Simulation summary

Calculations on TaGdO$_4$ in P2/c with r2SCAN meta-GGA yield a cell volume (Z = 2) of 151.6 Å³ and a volume per atom of 12.63 Å³.

With MACE-MPA-0 (machine-learned potential), we obtain for Ta2O5 in Cmmm a conventional cell volume of 198.8 Å³ and a number of atoms in the cell of 14.

With r²SCAN+rVV10, we obtain for Au$_3$Rb$_8$OBr$_3$ in R$\bar{3}$m a unit cell volume (hexagonal axes, Z = 3) of 1862 Å³.

Calculations on In$_2$CdSe$_4$ in Aem2 with DFT (PBEsol) yield a volume of the unit cell of 789.9 Å³ and a number of formula units Z of 4.

With GFN1-xTB (tight binding), we obtain for In7N2P3As2 in Imm2 a cell volume (28 atoms) of 664.1 Å³.

With r2SCAN meta-GGA, we obtain for Nb$_2$MgB$_4$ in Immm a cell volume (Z = 2) of 147.6 Å³.

With DFT (PBEsol), we obtain for Ni$_2$CoSi$_6$ in Immm a cell volume V of 229.0 Å³, a number of formula units Z of 2 and a volume per atom of 12.72 Å³.

With PBE+D3(BJ), we obtain for InTe in P63/mmc a unit cell volume of 283.4 Å³ and a number of formula units Z of 4.

With r²SCAN+D3(BJ), we obtain for 1T-SnSe2 in P-3m1 a conventional cell volume of 78.82 Å³ and a number of atoms in the cell of 3.

Calculations on Al$_3$W in P4/mmm with HISS yield a cell volume of 62.10 Å³ and a number of atoms in the cell of 4.

Calculations on HgAs2 in P21/c with r2SCAN meta-GGA yield a cell volume V (24 atoms) of 661.2 Å³ and a volume per atom of 27.55 Å³.

Calculations on ZB GaAs with MACE-MPA-0+D3(BJ) (machine-learned potential) yield a volume of the unit cell of 182.7 Å³ and a number of formula units Z of 4.